Simulation summary

r2SCAN+rVV10 with HSE06 band edges gives N at the Se position in RbBSe₃ (P2₁/c, monoclinic) (crystallographic site 4e, x/a = 0.04, y/b = 0.69, z/c = 0.86) a zero phonon line (electron capture at charge 0) of 1.68 eV, a relaxation energy (electron capture at charge 0) of 0.47 eV, a mean phonon energy (electron capture at charge 0) of 62 meV, a classical barrier to nonradiative capture (electron capture at charge 0) of 0.79 eV, an emission peak if radiative (electron capture at charge 0) of 1.21 eV and an emission width at 300 K (electron capture at charge 0) of 0.44 eV.